First-principles data

crystal & symmetry & system & theory & remark & result \\
\hline
monoclinic As2 Cu1 Mg1 O7 & P2$_1$/c & - & DFT-r2SCAN & - & vib. entropy (50 K) 13 J/(mol K); vib. entropy (100 K) 52 J/(mol K); vib. entropy (200 K) 136 J/(mol K); vib. entropy (298 K) 207 J/(mol K); vib. entropy (600 K) 365 J/(mol K); vib. entropy (1000 K) 496 J/(mol K) \\
tetragonal Al7 Rh1 & P4/mmm & - & DFT-r2SCAN & - & lowest zone-centre optic mode frequency (negative when imaginary) 90.02 cm^-1; orientation-averaged linear thermal expansion coefficient α$_L$(300 K) 14.52 10⁻⁶/K; mode-averaged Grüneisen parameter at T = 300 K 2.061; C$_p$(300 K) 185.36 J/(mol K); third-law entropy at 298.15 K 208.88 J/(mol K) \\
monoclinic Pa1 Sc2 Te6 Tl3 & C2/m & - & r2SCAN+rVV10 & - & energy above the hull (EAH) 34 meV/atom; E$_{coh}$ 4.06 eV atom⁻¹; density of states at the Fermi level 0.32 per eV per atom; unrenormalised electronic heat capacity coefficient 9.1 mJ/(mol K²); ρ 7.24 g/cm³; energy of formation including the spin-orbit interaction -0.909 eV atom⁻¹ \\
UWC2 & Pnma & - & DFT-r2SCAN & - & energy above the hull (EAH) 0.0 meV/atom; E$_{coh}$ 7.54 eV atom⁻¹; density of states at the Fermi level 0.56 per eV per atom; unrenormalised electronic heat capacity coefficient 5.28 mJ/(mol K²); ρ 14.58 g/cm³; energy of formation including the spin-orbit interaction -0.414 eV atom⁻¹ \\
monoclinic Ca2 Pu1 Sr1 Te4 & P2/m & - & r2SCAN+rVV10 & - & energy above the hull (EAH) 32 meV/atom; E$_{coh}$ 4.31 eV atom⁻¹; density of states at the Fermi level 0.26 per eV per atom; unrenormalised electronic heat capacity coefficient 4.96 mJ/(mol K²); ρ 5.76 g/cm³; energy of formation including the spin-orbit interaction -1.766 eV atom⁻¹ \\
tetragonal Ce2 O5 S2 Ti2 & I4/mmm & - & DFT-r2SCAN & - & energy above the hull (EAH) 0.0 meV/atom; E$_{coh}$ 6.57 eV atom⁻¹; density of states at the Fermi level 0.38 per eV per atom; unrenormalised electronic heat capacity coefficient 9.9 mJ/(mol K²); ρ 4.97 g/cm³ \\
monoclinic manganese tetraphosphide (MnP4) & Cc & - & DFT-r2SCAN & - & vib. entropy (50 K) 1.5 J/(mol K); vib. entropy (100 K) 11.5 J/(mol K); vib. entropy (200 K) 48.5 J/(mol K); vib. entropy (298 K) 84.0 J/(mol K); vib. entropy (600 K) 160.5 J/(mol K); vib. entropy (1000 K) 222.0 J/(mol K) \\
cubic Ag1 Pd3 & Pm-3m & - & PBEsol+DMFT & - & Sommerfeld coefficient γ 11.860 mJ/(mol K²) \\
CuAl2 with Pb on 6 of 16 Al sites & - & - & DFT-r2SCAN & it fails the test of stability & volume change vs. the unreacted elements 4.64 %; formation enthalpy 0.0470 eV/atom; formation energy relative to competing phases 0.21 eV/atom \\
orthorhombic Ga1 Ta5 & Cmmm & - & DFT-r2SCAN & - & energy above the hull (EAH) 74 meV/atom; E$_{coh}$ 7.19 eV atom⁻¹; density of states at the Fermi level 0.92 per eV per atom; unrenormalised electronic heat capacity coefficient 13.08 mJ/(mol K²); ρ 15.42 g/cm³; energy of formation including the spin-orbit interaction -0.087 eV atom⁻¹ \\
monoclinic Nb1 Se4 Ta1 & C2/m & - & r2SCAN+rVV10 & - & energy above the hull (EAH) 36 meV/atom; E$_{coh}$ 5.26 eV atom⁻¹; density of states at the Fermi level 0.58 per eV per atom; unrenormalised electronic heat capacity coefficient 8.22 mJ/(mol K²); ρ 7.39 g/cm³; energy of formation including the spin-orbit interaction -0.937 eV atom⁻¹ \\
Co5Al4Si & P4/mmm & - & DFT-r2SCAN & - & C$_V$,m at 50 K 17 J/(mol K); C$_V$,m at 100 K 85 J/(mol K); C$_V$,m at 200 K 179 J/(mol K); C$_V$,m at 298 K 213 J/(mol K); C$_V$,m at 600 K 240 J/(mol K); C$_V$,m at 1000 K 246 J/(mol K) \\
monoclinic Ag2 Pd1 Sr8 & C2/m & - & DFT-r2SCAN & - & energy above the hull (EAH) 34 meV/atom; E$_{coh}$ 2.41 eV atom⁻¹; density of states at the Fermi level 0.72 per eV per atom; unrenormalised electronic heat capacity coefficient 18.7 mJ/(mol K²); ρ 3.54 g/cm³ \\
TiNbO4 & I-4m2 & +2% uniaxial strain along [001], other dimensions held & PBEsol+DMFT & - & Sommerfeld coefficient γ 111.90 mJ/(mol K²) \\
cubic Fe4 Pd1 Ti1 & F-43m & at the lattice parameters of ZrFe$_4$Pd & PBEsol+DMFT & - & Sommerfeld coefficient γ 191.94 mJ/(mol K²) \\
tetragonal Mn5 Nb4 Zr1 & P4/mmm & (110) surface plane, 4.3 Å thick layer & PBEsol+DMFT & - & Sommerfeld coefficient γ 80.59 mJ/(mol K²) \\
tetragonal Ni5 Pd3 & P4/mmm & - & PBEsol+DMFT & - & Sommerfeld coefficient γ 178.56 mJ/(mol K²) \\
monoclinic In2 Mn1 Pd8 & C2/m & - & DFT-r2SCAN & - & energy above the hull (EAH) 57 meV/atom; E$_{coh}$ 4.14 eV atom⁻¹; density of states at the Fermi level 0.38 per eV per atom; unrenormalised electronic heat capacity coefficient 9.8 mJ/(mol K²); ρ 10.86 g/cm³ \\
CoAu4Ni2Cu & P4mm & - & PBEsol+DMFT & - & Sommerfeld coefficient γ 38.496 mJ/(mol K²) \\
rhombohedral C4 Mg1 O12 Zn3 & R-3 & - & DFT-r2SCAN & - & C$_V$,m at 50 K 36 J/(mol K); C$_V$,m at 100 K 126 J/(mol K); C$_V$,m at 200 K 242 J/(mol K); C$_V$,m at 298 K 306 J/(mol K); C$_V$,m at 600 K 410 J/(mol K); C$_V$,m at 1000 K 460 J/(mol K) \\
orthorhombic Ge1 O8 Pb1 Si2 & Immm & - & PET-OMAD-S (machine-learned potential) & - & lowest zone-centre optic mode frequency (negative when imaginary) 92.73 cm^-1; orientation-averaged linear thermal expansion coefficient α$_L$(300 K) 6.803 10⁻⁶/K; mode-averaged Grüneisen parameter at T = 300 K 1.514; C$_p$(300 K) 208.4 J/(mol K); third-law entropy at 298.15 K 176.9 J/(mol K) \\
tetragonal C1 Ge2 Sc4 & I4/mmm & - & DFT-r2SCAN & - & energy above the hull (EAH) 0.0 meV/atom; E$_{coh}$ 5.39 eV atom⁻¹; density of states at the Fermi level 0.08 per eV per atom; unrenormalised electronic heat capacity coefficient 1.33 mJ/(mol K²); ρ 4.21 g/cm³ \\
monoclinic C3 Fe3 Ti2 V4 & C2/c & - & DFT-r2SCAN & - & energy above the hull (EAH) 106 meV/atom; E$_{coh}$ 5.84 eV atom⁻¹; density of states at the Fermi level 0.56 per eV per atom; unrenormalised electronic heat capacity coefficient 16.0 mJ/(mol K²); ρ 6.01 g/cm³ \\
Be2GeO4 & Pnnm & - & r2SCAN, quasi-harmonic to first order, at constant pressure, with the electrons' part, if any & - & C$_P$ (r²SCAN, T = 300 K) 106.4 J/(mol K) \\
Ba6Pt2AgAu & R3 & - & DFT-r2SCAN & - & energy above the hull (EAH) 52 meV/atom; E$_{coh}$ 3.58 eV atom⁻¹; density of states at the Fermi level 0.44 per eV per atom; unrenormalised electronic heat capacity coefficient 10.5 mJ/(mol K²); ρ 5.99 g/cm³; energy of formation including the spin-orbit interaction -0.560 eV atom⁻¹ \\
orthorhombic B1 Ca1 O4 Sc1 & Pnma & - & r2SCAN, harmonic & - & upper-to-lower edge frequency ratio of the lowest phonon band gap (r2SCAN, 1 if no gap) 1.02; zero-point energy (ZPE) calculated with r2SCAN 87.2 meV/atom; vib. entropy (298 K, r2SCAN) 112.7 J/(mol K) \\
trigonal Ba9 N2 Sb3 & P-3m1 & - & r2SCAN+rVV10 & - & energy above the hull (EAH) 61 meV/atom; E$_{coh}$ 3.70 eV atom⁻¹; density of states at the Fermi level 0.48 per eV per atom; unrenormalised electronic heat capacity coefficient 16.0 mJ/(mol K²); ρ 5.56 g/cm³; energy of formation including the spin-orbit interaction -0.989 eV atom⁻¹ \\
trigonal Al2 In1 N6 Sc3 & P-3m1 & - & DFT-PBEsol & - & lowest zone-centre optic mode frequency (negative when imaginary) 92.14 cm^-1; mean high-frequency relative permittivity 8.363; orientation-averaged linear thermal expansion coefficient α$_L$(300 K) 8.792 10⁻⁶/K; mode-averaged Grüneisen parameter at T = 300 K 1.934; C$_p$(300 K) 229.9 J/(mol K); third-law entropy at 298.15 K 204.0 J/(mol K) \\
orthorhombic Ir1 Ru3 Ti4 & Pmmm & - & DFT-r2SCAN & - & energy above the hull (EAH) 10 meV/atom; E$_{coh}$ 6.46 eV atom⁻¹; density of states at the Fermi level 0.36 per eV per atom; unrenormalised electronic heat capacity coefficient 6.72 mJ/(mol K²); ρ 9.84 g/cm³; energy of formation including the spin-orbit interaction -0.863 eV atom⁻¹ \\
Mg14NbZn & P-6m2 & - & DFT-r2SCAN & - & energy above the hull (EAH) 89 meV/atom; E$_{coh}$ 1.93 eV atom⁻¹; density of states at the Fermi level 0.42 per eV per atom; unrenormalised electronic heat capacity coefficient 16.0 mJ/(mol K²); ρ 2.43 g/cm³ \\
tetragonal Ca3 Mg1 Sr4 & P4/mmm & - & DFT-r2SCAN & - & energy above the hull (EAH) 38 meV/atom; E$_{coh}$ 1.89 eV atom⁻¹; density of states at the Fermi level 1.19 per eV per atom; unrenormalised electronic heat capacity coefficient 22.48 mJ/(mol K²); ρ 2.20 g/cm³ \\
trigonal C2 N1 V6 & P-3m1 & - & DFT-r2SCAN & - & energy above the hull (EAH) 5 meV/atom; E$_{coh}$ 6.09 eV atom⁻¹; density of states at the Fermi level 0.44 per eV per atom; unrenormalised electronic heat capacity coefficient 9.27 mJ/(mol K²); ρ 5.98 g/cm³ \\